Simulation summary

CdMgS<sub>2</sub> (Cm) by r²SCAN -> maximum phonon wavenumber 394 cm^-1, highest zone-center longitudinal optical phonon frequency 394 cm^-1, centroid of the phonon DOS 211 cm^-1, Debye temperature from the mean phonon frequency 404 K, largest frequency gap in the phonon band structure 26 cm^-1, E<sub>ZPE</sub> 39.2 meV atom⁻¹
MgTeO4 (P2/c) by r²SCAN -> maximum phonon wavenumber 851 cm^-1, highest zone-center longitudinal optical phonon frequency 851 cm^-1, centroid of the phonon DOS 419 cm^-1, Debye temperature from the mean phonon frequency 803 K, largest frequency gap in the phonon band structure 42 cm^-1, E<sub>ZPE</sub> 77.9 meV atom⁻¹
CuAsS2 (Pnma) by r²SCAN+rVV10 -> maximum phonon wavenumber 387 cm^-1, highest zone-center longitudinal optical phonon frequency 387 cm^-1, centroid of the phonon DOS 195 cm^-1, Debye temperature from the mean phonon frequency 373 K, largest frequency gap in the phonon band structure 15 cm^-1, E<sub>ZPE</sub> 36.2 meV atom⁻¹
TiBaGe<sub>2</sub>O<sub>7</sub> (C2) by r²SCAN -> maximum phonon wavenumber 894 cm^-1, highest zone-center longitudinal optical phonon frequency 879 cm^-1, centroid of the phonon DOS 375 cm^-1, Debye temperature from the mean phonon frequency 719 K, largest frequency gap in the phonon band structure 78 cm^-1, E<sub>ZPE</sub> 69.7 meV atom⁻¹
Ge<sub>2</sub>Sb<sub>2</sub>Te<sub>5</sub> (GST) (Cm) by r²SCAN+rVV10 (remark: has imaginary modes; may be too low, without LO-TO splitting) -> maximum phonon wavenumber 176 cm^-1
Ruddlesden–Popper Zr<sub>2</sub>Ba<sub>3</sub>O<sub>7</sub> by r²SCAN -> maximum phonon wavenumber 782 cm^-1, highest zone-center longitudinal optical phonon frequency 678 cm^-1, centroid of the phonon DOS 264 cm^-1, Debye temperature from the mean phonon frequency 506 K, largest frequency gap in the phonon band structure 58 cm^-1, E<sub>ZPE</sub> 49.1 meV atom⁻¹
PaCsF<sub>6</sub> (R-3) by r²SCAN -> maximum phonon wavenumber 595 cm^-1, centroid of the phonon DOS 207 cm^-1, Debye temperature from the mean phonon frequency 398 K, largest frequency gap in the phonon band structure 230 cm^-1, E<sub>ZPE</sub> 38.5 meV atom⁻¹, c<sub>v</sub> at 298 K 0.370 J g⁻¹ K⁻¹
DyTlTe<sub>2</sub> (R-3m) by r²SCAN+rVV10 -> maximum phonon wavenumber 161 cm^-1, highest zone-center longitudinal optical phonon frequency 161 cm^-1, centroid of the phonon DOS 82 cm^-1, Debye temperature from the mean phonon frequency 157 K, largest frequency gap in the phonon band structure 0 cm^-1, E<sub>ZPE</sub> 15.2 meV atom⁻¹